According to r2SCAN+rVV10, La2PdS3 (#15) has an electron DOS mass m_de of 0.38 m₀, a CB effective density of states at 300 K of 6e+18 per cm³, an E_CB2 − E_CB1 of 0.59 eV, a hole eff. mass of 0.83 m₀, a hole density-of-states effective mass of 2.4 m₀ and an effective density of states in the valence band at 300 K of 9.2e+19 per cm³.
At the r2SCAN+SOC level, n-type conduction in cubic CdO2 shows a maximum S²σ/τ at 300 K of 20 ×10¹⁰ W/(m K² s), a maximum S²σ/τ at 600 K of 37 ×10¹⁰ W/(m K² s) and a maximum S²σ/τ at 900 K of 54 ×10¹⁰ W/(m K² s).